crystal  symmetry  theory  result
rhombohedral bismuth(III) iodide  -  PBE+D3(BJ)  volume of the conventional unit cell (hexagonal axes, 24 atoms) 1012 Å³
Ti6Al2InN3  C2/m  SevenNet-0 (machine-learned potential)  volume of the conventional unit cell (24 atoms) 329.2 Å³
Zn2SSe  R-3m  PET-MAD-S 1.6 (machine-learned potential)  volume of the conventional unit cell (hexagonal axes) 209.4 Å³; number of formula units Z 3
AlTi5  Cmmm  EAM (force field)  volume of the conventional unit cell 207.3 Å³; number of atoms in the cell 12; volume per atom 17.28 Å³
PtTbP  F-43m  PET-OMat-S (machine-learned potential)  volume of the conventional unit cell 252.6 Å³; number of atoms in the cell 12; volume per atom 21.05 Å³
Au4La  I4/mmm  vdW-DF  volume of the conventional unit cell (Z = 2) 233.0 Å³
Sr2Ge3S8  C2/m  HSE  volume of the conventional unit cell (26 atoms) 599.7 Å³
GaHf2N  R-3m  BEEF-vdW  volume of the conventional unit cell (hexagonal axes) 187.6 Å³; number of formula units Z 3
Ta3CoAl2N  Fd-3m  r²SCAN  volume of the conventional unit cell 1512 Å³; number of formula units Z 16
ZrPtGe  Pnma  r2SCAN+SOC  volume of the conventional unit cell (12 atoms) 205.2 Å³
Y3AsTe3  P21/m  r2SCAN+rVV10  volume of the conventional unit cell 437.6 Å³; number of atoms in the cell 14
Na3NbBr7  Cm  r2SCAN+rVV10  volume of the conventional unit cell (Z = 2) 729.5 Å³; volume per atom 33.16 Å³
Rb3KO2  P-4m2  PET-OMat-S (machine-learned potential)  volume of the conventional unit cell 156.5 Å³; number of formula units Z 1
Hg3Sb2Cl2  P-1  r2SCAN+D3(BJ)  volume of the conventional unit cell (Z = 1) 230.5 Å³; volume per atom 32.94 Å³
C30H34P2S2  P1  r2SCAN+rVV10  volume of the conventional unit cell (68 atoms) 663.7 Å³
Hg4Cd3Se2Te5  R3m  SevenNet-0 (machine-learned potential)  volume of the conventional unit cell (hexagonal axes, Z = 3) 1463 Å³
W2AlC  Cm  HSEsol  volume of the conventional unit cell (8 atoms) 102.1 Å³
Ti5Na4O12  C2/m  r²SCAN  volume of the conventional unit cell 488.5 Å³; number of formula units Z 2; volume per atom 11.63 Å³
NaPO2F2  C2/c  r2SCAN+rVV10  volume of the conventional unit cell 311.0 Å³; number of atoms in the cell 24
RuZrPb2O6  Fm-3m  r²SCAN  volume of the conventional unit cell (40 atoms) 530.6 Å³
RhCu3Sc2Si4  C222  HSE  volume of the conventional unit cell 297.2 Å³; number of formula units Z 2; volume per atom 14.86 Å³
PbHgCu2S4  I-42m  GGA-PBEsol  volume of the conventional unit cell 346.2 Å³; number of atoms in the cell 16
SnGeSi  Cm  r²SCAN  volume of the conventional unit cell (24 atoms) 612.3 Å³
PtHfSrBaO6  Cm  GGA-PBEsol  volume of the conventional unit cell 263.4 Å³; number of formula units Z 2
V2LiO4  Imma  r2SCAN+U  volume of the conventional unit cell 281.7 Å³; number of formula units Z 4
WC-type MoN  P-6m2  r2SCAN+rVV10  volume of the conventional unit cell (2 atoms) 20.04 Å³
IrSn2  I4/mcm  GGA-PBEsol  volume of the conventional unit cell 235.0 Å³; number of formula units Z 4
SrMn2PtTe6  P-3m1  r²SCAN  volume of the conventional unit cell (10 atoms) 290.3 Å³; volume per atom 29.03 Å³
BaIrGeO6  P312  MACE-MPA-0 (machine-learned potential)  volume of the conventional unit cell 137.4 Å³; number of formula units Z 1; volume per atom 15.26 Å³
ZnCdO2  P-4m2  MACE-MPA-0 (machine-learned potential)  volume of the conventional unit cell 58.08 Å³; number of formula units Z 1
In6PAs5  Pm  GFN1-xTB (tight binding)  volume of the conventional unit cell (12 atoms) 333.8 Å³
ZrNbV4  F-43m  OFR2  volume of the conventional unit cell (Z = 4) 371.6 Å³